Computed values

compound  space group  case  functional  calculated smallest direct gap [eV]
ordered Zn<sub>0.4</sub>Hg<sub>0.6</sub>Te  I-4m2, tetragonal  on the lattice of Cd2Hg3Te5  DFT-HSE06  0.496